* zinc blende MgSe: r2SCAN+rVV10 conventional cell volume 208.3 Å³, number of atoms in the cell 8, volume per atom 26.04 Å³
* MgTlO6I (space group #149): r2SCAN volume of the conventional unit cell 108.9 Å³, number of atoms in the cell 9, volume per atom 12.10 Å³
* BaAgGe (space group #194): PBE unit cell volume 176.6 Å³, number of formula units Z 2, volume per atom 29.44 Å³
* rock salt InAs (space group #225): GFN1-xTB (tight binding) cell volume V 156.1 Å³, number of formula units Z 4
* Ta2MoO7 (space group #52): r2SCAN+U+rVV10 unit cell volume (Z = 4) 471.6 Å³
* InAl3P4 (space group #25): PET-OMAD-S+D3(BJ) (machine-learned potential) cell volume V 168.1 Å³, number of formula units Z 1, volume per atom 21.01 Å³
* wurtzite GaN (space group #186): GFN1-xTB (tight binding) volume of the conventional unit cell 51.84 Å³, number of atoms in the cell 4
* HfSn2ZrSe8 (space group #156): rev-vdW-DF2 conventional cell volume 310.1 Å³, number of atoms in the cell 12